{"compound": "VSn2Se6", "space_group": "C2/m", "method": "LDA", "remark": "another spin order may be lower", "total magnetic moment per formula unit [μB]": 0.99}